compound & theory & remark & result \\
\hline
AlO$_{1.09}$N$_{0.27}$ on top of GaN & r2SCAN with hybrid band edges & a learned potential made the glass; this method failed a lab check: barrier for electrons & electron tunneling barrier 2.179 eV \\
Bi$_4$Se$_3$(0001)/ferroelectric orthorhombic HfO$_2$(100) Schottky contact & r2SCAN+rVV10 with HSE06 band edges & this method failed a lab check: a barrier's change between two metals on one substrate & n-type SBH 2.04 eV; p-type SBH 4.00 eV \\
BAs(110)–TaGe$_2$ interface & r2SCAN with HSE06 band edges & this method failed a lab check: a barrier's change between two contacts on one III–V crystal; this method failed a lab check: a barrier's change between two nitrides or other such compounds on Si or Ge & n-type SBH 1.59 eV; p-type SBH 0.17 eV \\
PrH$_2$(111)/TiO$_2$(101) (I4$_1$/amd) Schottky contact & r2SCAN+rVV10 with HSE06 band edges & this method failed a lab check: a barrier's change between two metals on one substrate; 4f levels left out & n-type SBH 0.0450 eV; p-type SBH 3.55 eV \\
Pt3Ga on ZnO(000-1) & r2SCAN with HSE06 band edges & this method failed its lab check & n-type SBH 0.12 eV; p-type SBH 2.37 eV \\
LaIr2 on SiGe(001) & r2SCAN with HSE06 band edges & this method failed its lab check & n-type SBH 0.76 eV; p-type SBH 0.28 eV \\
Pm(0001)/RuAs$_2$(001) Schottky contact & r2SCAN+rVV10 with HSE06 band edges & this method failed a lab check: a barrier's change between two metals on one substrate; 4f levels left out & n-type SBH 0.582 eV; p-type SBH 0.416 eV \\
Ag$_3$Sn(100)/CaNb$_2$O$_6$(100) Schottky contact & r2SCAN+rVV10 with HSE06 band edges & this method failed a lab check: a barrier's change between two metals on one substrate & n-type SBH 2.01 eV; p-type SBH 3.27 eV \\
Y3Au2 on Ge(001) & r2SCAN with HSE06 band edges & this method failed its lab check & n-type SBH 0.25 eV; p-type SBH 0.41 eV \\
WS$_2$ monolayer on a Fe(110) electrode & r2SCAN+rVV10 with HSE06 band edges & this method failed a lab check: a barrier's change between two contacts, against spectra & n-type SBH 0.779 eV; p-type SBH 1.29 eV \\
NbSb$_2$(001)/SrBi$_2$Ta$_2$O$_9$(100) Schottky contact & r2SCAN+rVV10 with HSE06 band edges & this method failed a lab check: a barrier's change between two metals on one substrate & n-type SBH 0.62 eV; p-type SBH 3.12 eV \\
YAg(100)/In$_4$Se$_3$(100) Schottky contact & r2SCAN+rVV10 with HSE06 band edges & this method failed a lab check: a barrier's change between two metals on one substrate & n-type SBH -0.164 eV; p-type SBH 0.788 eV \\
AlSb(001)–Lu$_3$Si$_5$ interface & r2SCAN with HSE06 band edges & this method failed a lab check: a barrier's change between two contacts on one III–V crystal; this method failed a lab check: a barrier's change between two nitrides or other such compounds on Si or Ge & n-type SBH 0.69 eV; p-type SBH 0.88 eV \\
CaF$_2$(110) (fluorite type)–Sr(111) interface & r2SCAN+rVV10 with HSE06 band edges & - & n-type SBH 1.91 eV \\
AlB2-type YSi$_2$(10$\bar{1}$1)/AgTcO$_4$(001) Schottky contact & r2SCAN+rVV10 with HSE06 band edges & this method failed a lab check: a barrier's change between two metals on one substrate & n-type SBH 0.20 eV; p-type SBH 2.31 eV \\
TiSb2 on GaAs(110) & r2SCAN with HSE06 band edges & this method failed its lab check & n-type SBH 0.56 eV; p-type SBH 0.67 eV \\